Calculated properties

FeAsO4 (C2) by HSE06+BSE => binding energy of the lowest direct exciton 1.474 eV, energy of the lowest bright exciton 3.285 eV, refractive index at 589 nm with excitons 1.815
Sr3V2O8 (R-3m), -0.75% uniaxial strain along [1-100] by HSE06+BSE => binding energy of the lowest direct exciton 1.919 eV, energy of the lowest bright exciton 3.922 eV, refractive index at 589 nm with excitons 2.027